Calculated properties

1. Rb$_{3}$BiBr$_{6}$ (space group Pnma, orthorhombic): r²SCAN+rVV10 unit cell volume (Z = 8) 2953 Å³, volume per atom 36.91 Å³
2. PbSrTi$_{2}$O$_{6}$ (space group P4mm, tetragonal): PBEsol unit-cell volume 120.2 Å³, number of formula units Z 1